Calculated properties

Ir₂ErSi (Pnma)
functional: GGA-PBE
conventional cell volume: 266.6 Å³
number of formula units Z: 4

Be₂BPN₄ (Pmn2₁)
functional: r²SCAN
conventional cell volume: 115.5 Å³
number of atoms in the cell: 16

ReTb₃B₇ (Cmcm)
functional: r²SCAN
unit cell volume (44 atoms): 527.6 Å³
volume per atom: 11.99 Å³

LiH₂N (I4̄)
functional: PBE+D3(BJ)
cell volume (32 atoms): 238.0 Å³

HgZn5S6 (P3m1)
functional: GGA-PBEsol
volume of the conventional unit cell (12 atoms): 241.1 Å³

Ga₄AuPd (R3̄m)
functional: r²SCAN
volume of the conventional unit cell (hexagonal axes): 326.2 Å³
number of atoms in the cell: 18

Ti₂S₃Te (P3m1)
functional: LDA+SOC
cell volume: 115.4 Å³
number of formula units Z: 1
volume per atom: 19.24 Å³

C8H9N3O (P-1)
functional: r2SCAN+rVV10
unit-cell volume: 376.7 Å³
number of formula units Z: 2